Computed values

InGaSeTe (R3m), sheet, 2 layers
functional: LDA
cleaving energy: 0.18 J/m2

Mo2W2S5Se3 (Cm, #8), two-dimensional (2D) nanosheet, thickness of 2 layers
functional: SevenNet-0+D3(BJ) (machine-learned potential)
cleaving energy: 0.53 J/m2

InSbSeTe2 (R3m, #160), two-dimensional (2D) nanosheet, thickness of 2 layers
functional: PBE+D3(BJ)
cleaving energy: 0.47 J/m2

Sb2Te3 (Pnma), sheet, 2 layers
functional: PBE+D3(BJ)
cleaving energy: 0.55 J/m2

Sb2S3 (Pnma, #62), two-dimensional (2D) nanosheet, thickness 1 layer
functional: PBE+D3(BJ)
cleaving energy: 0.57 J/m2

ReMoS4 (C2/m, #12), two-dimensional (2D) nanosheet, thickness of 2 layers
functional: r²SCAN+D3(BJ)
cleaving energy: 0.50 J/m2

Sb4Se3S3 (P2/m), sheet, 2 layers
functional: r²SCAN+rVV10
cleaving energy: 0.29 J/m2

In2BiSbTe6 (Cm, #8), two-dimensional (2D) nanosheet, thickness 1 layer
functional: PET-MAD-S 1.6+D3(BJ) (machine-learned potential)
cleaving energy: 0.35 J/m2

HfS2 (P63/mmc, #194), two-dimensional (2D) nanosheet, thickness of 2 layers
functional: PBE+D3(BJ)
cleaving energy: 0.40 J/m2

ZrSSe (R3m, #160), two-dimensional (2D) nanosheet, thickness 1 layer
functional: LDA
cleaving energy: 0.27 J/m2

NiClI (R3m, #160), two-dimensional (2D) nanosheet, thickness of 2 layers
functional: optB88-vdW
cleaving energy: 0.42 J/m2

gamma-GaSe, two-dimensional (2D) nanosheet, thickness of 2 layers
functional: r²SCAN+D4
cleaving energy: 0.24 J/m2